Simulation summary

| compound | symmetry | system | functional | result |
|---|---|---|---|---|
| strontium stannate | Imma, #74 | XPS Sn 3d signal, reference: white tin, in space group 141 | DFT (r2SCAN) | binding energy from the valence band top 484.28 eV; binding energy shift -0.62 eV; initial state part of the shift -2.40 eV; screening part of the shift 1.78 eV |
| Ni2GeO4 | Fd-3m | O 1s core level, reference: IrO2, in space group 136 | DFT (r2SCAN) | binding energy from the valence band top 529.74 eV; binding energy shift -0.26 eV; initial state part of the shift -1.79 eV; screening part of the shift 1.53 eV |
| alpha-cristobalite silica | - | XPS Si 2p3/2 signal | hybrid DFT (HSE06) | binding energy from the valence band top 99.10 eV |
| TlCaCo2Cl8 | P-1, #2 | XPS Cl 2p signal, reference: BiOCl, in space group 129 | DFT (r2SCAN) | binding energy from the valence band top 195.99 eV; binding energy shift 0.49 eV; initial state part of the shift 0.95 eV; screening part of the shift -0.46 eV |